Computed values

Formula  Space group  Case  Functional  Remark  Result
LuMgNO  P4/mmm  -  MACE-MPA-0 (machine-learned potential)  -  K_0 182 GPa
Mg2PuCe6  C2/m  -  r2SCAN  -  magnitude of the spin contribution to the cerium magnetic moment in the presence of SOC 0.36 μ_B; total spin magnetization with SOC 3.71 μB per formula unit
a-Ge40Si19Te32.8S8.2 (at.%)  -  -  HSE06  a learned potential made the glass  calculated band gap excluding tail states 1.508 eV
lisiguangite (PtCuBiS3)  -  sulfur self-interstitial, in the growth that favours it most  r2SCAN with HSE06 band edges  further charges may be stable  formation energy with the Fermi level at midgap 1.81 eV
BaAu2BiSb  P4/nmm  -  r2SCAN+rVV10  -  main component V_zz of the EFG tensor at Ba 1.64 ×10²¹ V/m²; asymmetry parameter η of the Ba EFG tensor 0.00; absolute value of eQV_zz/h at the barium nucleus 9.33 MHz; highest ν_NQR(Ba) 4.67 MHz; main component V_zz of the EFG tensor at Bi -50.3 ×10²¹ V/m²; asymmetry parameter η of the Bi EFG tensor 0.00
Ni4N  Pm-3m  +2.4% biaxial strain in the (001) plane  LDA  -  calculated VBM–CBM gap 0.00 eV
vacancy-ordered double perovskite Cs2TeBr6  Fm-3m  -  r2SCAN+rVV10  -  vibrational free energy F_vib at T = 50 K 13 meV/atom; vibrational free energy F_vib at T = 100 K 3 meV/atom; vibrational free energy F_vib at T = 200 K -33 meV/atom; vibrational free energy F_vib at T = 298 K -81 meV/atom; vibrational free energy F_vib at T = 600 K -272 meV/atom; vibrational free energy F_vib at T = 1000 K -586 meV/atom
SnZrO4  Cmmm  temperature: 300  HSE06  -  BTE-predicted c-direction phonon thermal conductivity κ_ph at 300 K in HSE06 40.31 W/m-K
Ta2NiMg2O8  C2/c  -  HSE06  -  high-frequency dielectric constant 3.90; index of refraction 1.97; birefringence Δn 0.068; reflectance in the transparent region below the gap 0.107; optical polarizability 16.7 Å³ per formula unit
CuPt3Sc3Ge2  P31m  yttrium-on-scandium substitution, 1 in 9  r2SCAN  -  D(E) averaged from about 0.4 eV below to about 0.4 eV above E_F 0.475 states/eV per atom
Sn2Ga13In14P27  Pm  -  r2SCANh  -  total magnetic moment per atom 0.00 μB/atom
LuB3H12  Fm-3c  -  r2SCAN  -  formation energy -0.32 eV atom⁻¹
Fe2BaSi2 (100) surface  I4/mmm  8.1 Å film  HSE12  doubtful: it includes the strain energy of another functional's geometry  surface energy σ -0.93 J m⁻²
tetradymite-type Bi2Te2Se  R-3m  -  r2SCAN+rVV10  -  average linear thermal expansivity at T = 300 K 13.3 ppm/°C; mean CLTE, 300 K to 1000 K 13.4 ppm/°C; full-QHA average linear expansion coefficient α at 300 K 15.1 ppm/°C; average Gruneisen parameter at 300 K 0.88; thermal pressure coefficient at 300 K 1.1 MPa/K; zero-point volume expansion 0.24 % of volume
Rh2NiCr2  C2/m  -  r2SCAN  -  Cr–Rh nearest-neighbor distance 2.56 Å; Ni–Rh nearest-neighbor distance 2.60 Å
VTaGe  I4/mmm  -  PBEsol  -  D(E) averaged from about 0.2 eV below to about 0.2 eV above E_F 0.844 states/eV per atom
BaFeF5  P212121  -  HSE06  -  calculated VBM–CBM gap 5.08 eV
CeVO4  I41/amd  at 600 K  r2SCAN+U  -  median mean free path of heat carriers 16 nm; median v_g of heat-carrying phonons 3.2 km/s; median phonon lifetime (heat-carrying modes) 4.3 ps
Pa2IrAl3  P63/mmc  -  r2SCAN  -  total magnetic moment per atom 0.00 μB/atom
Sc2V4Co3C3  C2/c  -  r2SCAN  -  average Bader volume of Sc 10.1 Å3; average Bader volume of V 9.4 Å3; average Bader volume of Co 16.8 Å3; average Bader volume of C 11.6 Å3
CaRbCsH4  I4mm  -  PBEsol  -  lowest ω_opt(Γ) (< 0 if imaginary) 53.91 cm⁻¹; average high-frequency dielectric constant 3.269; directionally averaged long-wavelength refractive index 1.808; linear birefringence (e-ray index minus o-ray index) -0.018
Sr8Sb5Te  I-4  -  r2SCAN+rVV10  metallic, and in good metals electrons carry most of the heat  B/G 1.75; longitudinal speed of sound 3.63 km/s; shear-wave speed c_s 2.07 km/s; average acoustic velocity 2.30 km/s; θ_Debye 209 K; lower limit of lattice thermal conductivity 0.40 W/m-K
PtBi6PbI12  R-3  -  r2SCAN+rVV10  -  energy spacing of the two uppermost valence bands 0.34 eV
Pnma MoO3(100) on Fm-3m HfO2(110)  -  -  r2SCAN+rVV10  -  work of separation W_sep 0.77 J m⁻²; shortest interatomic distance across the interface 2.21 Å; interfacial dipole shift 1.05 eV
ThCu2K2S4  C2/m  mobile holes (h⁺)  r2SCAN + spin-orbit coupling  The undoped crystal's own electrons and holes change the coefficient by 10 μV/K or more up to 10¹⁸ per cm³ at 900 K, and the second set's often at heavier doping and lower temperature too. Those values hang on the gap, and on giving electrons and holes the same relaxation time. r2SCAN usually makes a gap too narrow. HSE06 gives these bands a gap of 1.95 eV  thermopower at 600 K for a doping level of 1e+18 cm⁻³ 680 μV K⁻¹; thermopower at 600 K for a doping level of 1e+19 cm⁻³ 482 μV K⁻¹; thermopower at 600 K for a doping level of 1e+20 cm⁻³ 284 μV K⁻¹; thermopower at 600 K for a doping level of 1e+21 cm⁻³ 86 μV K⁻¹
Cs2Li2SiSe4  P-1  -  r2SCAN+rVV10 shifted to the HSE06 gap  -  index of refraction at 589 nm along a principal axis tilted 19° from a 2.11; index of refraction at 589 nm along a principal axis tilted 9° from b 2.15; 589 nm refractive index for polarization 21° off the c-axis 2.16
SnFeN2  Pna2_1  -  r2SCAN  -  total magnetic moment per atom 0.00 μB/atom
SnMn4Ti5  P4/mmm  -  r2SCAN  -  average Bader volume of Ti 11.9 Å3; average Bader volume of Mn 18.3 Å3; average Bader volume of Sn 24.5 Å3
C8H14N2O7S2  P2/c  -  r2SCAN+rVV10  -  energy spacing of the two uppermost valence bands 0.00 eV
chalcopyrite SnMgAs2  -  -  HSE06  -  total magnetic moment per atom 0.00 μB/atom
InSiSe3  P-31m  at 300 K  r2SCAN+rVV10  -  a-axis lattice thermal conductivity 4.2 W/m-K; lattice thermal conductivity κ_l in the b direction 4.2 W/m-K; lattice thermal conductivity along [001] 1.6 W/m-K
Mo2WSe6  P3m1  -  r2SCAN + spin-orbit coupling  -  energy separation of the spin-split conduction bands 24 meV